Computed values

r2SCAN+U gives K2NiO10P2W (space group P4_12_12, tetragonal) an elastic stiffness C11 of 130 GPa, an elastic stiffness C12 of 56.8 GPa, an elastic stiffness C13 of 50.9 GPa, an elastic stiffness C33 of 152 GPa, an elastic stiffness C44 of 50.9 GPa and an elastic stiffness C66 of 53.5 GPa. r2SCAN gives O12P4RbSm (space group C2/c, monoclinic) an elastic stiffness C11 of 87.8 GPa, an elastic stiffness C12 of 1.1 GPa, an elastic stiffness C13 of 14.0 GPa, an elastic stiffness C22 of 61.9 GPa, an elastic stiffness C23 of 27.5 GPa and an elastic stiffness C33 of 94.0 GPa. r2SCAN+rVV10 gives C8H12CdCl2N6O6 (space group P-1) an elastic stiffness C44 of 11.4 GPa, an elastic stiffness C55 of 7.6 GPa, an elastic stiffness C66 of 6.1 GPa, an elastic stiffness C14 of -1.1 GPa, an elastic stiffness C15 of 0.0 GPa and an elastic stiffness C16 of 2.1 GPa. r2SCAN predicts that intermetallic VMnPd4 (space group Pmmm, orthorhombic) has an elastic stiffness C44 of 90.2 GPa, an elastic stiffness C55 of 40.0 GPa and an elastic stiffness C66 of 99.4 GPa. r2SCAN predicts that the magnesium aluminum nitride Mg3Al2N4 (space group C2/c, monoclinic) has an elastic stiffness C46 of -47.1 GPa. r2SCAN predicts that Hf2MoZn (space group P4/mmm) has an elastic stiffness C11 of 216 GPa, an elastic stiffness C12 of 86.9 GPa, an elastic stiffness C13 of 125 GPa, an elastic stiffness C33 of 193 GPa, an elastic stiffness C44 of 82.5 GPa and an elastic stiffness C66 of 51.2 GPa. r2SCAN+rVV10 gives the nickel palladium telluride NiPdTe4 (space group P2/m, monoclinic) an elastic stiffness C46 of -13.1 GPa. r2SCAN+rVV10 predicts that the strontium magnesium tin selenide SrMgSn2Se4 (space group P2/m, monoclinic) has an elastic stiffness C44 of 39.6 GPa, an elastic stiffness C55 of 42.2 GPa, an elastic stiffness C66 of 30.3 GPa, an elastic stiffness C15 of -14.9 GPa, an elastic stiffness C25 of 14.8 GPa and an elastic stiffness C35 of 1.2 GPa. r2SCAN+rVV10 gives La6SiAs2Se3 (space group C2/m) an elastic stiffness C11 of 158 GPa, an elastic stiffness C12 of 24.4 GPa, an elastic stiffness C13 of 28.8 GPa, an elastic stiffness C22 of 124 GPa, an elastic stiffness C23 of 65.9 GPa and an elastic stiffness C33 of 117 GPa. r2SCAN gives Cl2Cu5O8Se2 (space group P2_1/c, monoclinic) an elastic stiffness C44 of 31.4 GPa, an elastic stiffness C55 of 35.7 GPa, an elastic stiffness C66 of 26.6 GPa, an elastic stiffness C15 of -4.8 GPa, an elastic stiffness C25 of 9.7 GPa and an elastic stiffness C35 of -8.5 GPa. r2SCAN+U predicts that Ni3O8Te (space group P2, monoclinic) has an elastic stiffness C46 of -12.1 GPa. r2SCAN gives As4Ni3PdTi2Zr (space group Pm, monoclinic) an elastic stiffness C46 of 1.3 GPa. r2SCAN gives intermetallic Ni9InGa2 (space group P4/mmm, tetragonal) an elastic stiffness C11 of 256 GPa, an elastic stiffness C12 of 159 GPa, an elastic stiffness C13 of 161 GPa, an elastic stiffness C33 of 252 GPa, an elastic stiffness C44 of 122 GPa and an elastic stiffness C66 of 124 GPa. r2SCAN+rVV10 gives the titanium sulfide TiS2 (space group P6_3mc, hexagonal) an elastic stiffness C11 of 153 GPa, an elastic stiffness C12 of 32.2 GPa, an elastic stiffness C13 of 9.5 GPa, an elastic stiffness C33 of 39.0 GPa and an elastic stiffness C44 of 7.7 GPa. r2SCAN+rVV10 predicts that Ag2Hg7I6P8 (space group C2/m, monoclinic) has an elastic stiffness C11 of 77.2 GPa, an elastic stiffness C12 of 29.5 GPa, an elastic stiffness C13 of 41.9 GPa, an elastic stiffness C22 of 92.8 GPa, an elastic stiffness C23 of 51.0 GPa and an elastic stiffness C33 of 77.0 GPa. r2SCAN predicts that Er2MnC4 (space group P-1) has an elastic stiffness C45 of -2.5 GPa, an elastic stiffness C46 of 5.7 GPa and an elastic stiffness C56 of -7.9 GPa. r2SCAN+rVV10 predicts that C12H12CoN4O4 (space group C2/c, monoclinic) has an elastic stiffness C46 of -1.7 GPa. r2SCAN predicts that the vanadium palladium silicide V6PdSi (space group Pm-3, cubic) has an elastic stiffness C11 of 354 GPa, an elastic stiffness C12 of 132 GPa and an elastic stiffness C44 of 81.1 GPa. r2SCAN+rVV10 gives C8H20N2O4 (space group P-1, triclinic) an elastic stiffness C24 of 3.2 GPa, an elastic stiffness C25 of -2.1 GPa, an elastic stiffness C26 of -2.4 GPa, an elastic stiffness C34 of 0.1 GPa, an elastic stiffness C35 of 0.1 GPa and an elastic stiffness C36 of -0.1 GPa. r2SCAN+rVV10 gives Ti2SeS3 (space group Pm) an elastic stiffness C46 of -2.0 GPa. r2SCAN+rVV10 gives C18H18N2 (space group P-1, triclinic) an elastic stiffness C45 of -1.5 GPa, an elastic stiffness C46 of -2.4 GPa and an elastic stiffness C56 of 0.8 GPa. r2SCAN gives BeSeO3·H2O (space group P212121) an elastic stiffness C44 of 37.6 GPa, an elastic stiffness C55 of 40.3 GPa and an elastic stiffness C66 of 22.7 GPa. r2SCAN predicts that intermetallic LaAuGa4 (space group P2_1/m, monoclinic) has an elastic stiffness C46 of 0.1 GPa. r2SCAN predicts that intermetallic Y3Ni7Al2 (space group R-3m, rhombohedral) has an elastic stiffness C11 of 217 GPa, an elastic stiffness C12 of 83.4 GPa, an elastic stiffness C13 of 86.3 GPa, an elastic stiffness C33 of 237 GPa, an elastic stiffness C44 of 57.0 GPa and an elastic stiffness C14 of 12.1 GPa.